DFT results

We ran r2SCAN+SOC on Ag2CdGeTe2Se2 (space group Fmm2) (remark: The undoped crystal's own electrons and holes change the coefficient by 10 μV/K or more up to 10¹⁹ per cm³ at 300 K, up to 10²⁰ at 600 K and up to 10²⁰ at 900 K, and the second set's often at heavier doping and lower temperature too. Those values, of which some even have their sign reversed, hang on the gap, and on giving electrons and holes the same relaxation time. r2SCAN usually makes a gap too narrow. HSE06 gives these bands a gap of 0.41 eV) and found that its S (undoped, 300 K) is -38 μV/K, its S (undoped, 600 K) is -36 μV/K and its S (undoped, 900 K) is -40 μV/K.
We ran vdW-DF-cx on orthorhombic W3Mn (space group Cmmm, no. 65) and found that its E_form is 0.1 eV atom⁻¹.
When UCrB4 (space group Pbam) is calculated with r²SCAN, the zz component of the Cr electric-field-gradient tensor in its principal axis system is 3.34 ×10²¹ V/m², the chromium electric field gradient (EFG) asymmetry parameter is 0.25, the absolute value of the nuclear quadrupole coupling constant of chromium is 12.1 MHz and the max. NQR freq. (Cr) is 6.12 MHz.
When rhombohedral MgHg3SeTe3 (space group R3m, no. 160) (cell parameters taken from MgCd3SeTe3) is calculated with PET-MAD-S 1.6 (machine-learned potential), the lowest optical-branch frequency at the BZ center (negative for an imaginary mode) is 17.43 1/cm.
When a Fm-3m Cu(111)/I4_1/amd LuPO4(100) stack is calculated with r2SCAN+rVV10 (remark: this method failed a lab check: work of separation), the work of separation per unit area is 0.78 J/m2.
When monoclinic Cs4LaI7 (space group C2/m, no. 12) is calculated with r2SCAN+rVV10, the distance to the convex hull is 68 meV per atom, the cohesive energy is 3.20 eV atom⁻¹, the ρ_calc is 4.04 g/cm3 and the formation enthalpy with spin-orbit coupling is -1.724 eV atom⁻¹.
When Sc2TeSe2 (space group Immm) is calculated with r2SCAN+rVV10, the largest principal value of the r2SCAN BTE lattice thermal conductivity tensor at 300 K is 7.60 W/m·K.
When hexagonal CaIrP (space group P-6m2, no. 187) is calculated with OFR2, the average volume per atom is 19 Å3/atom.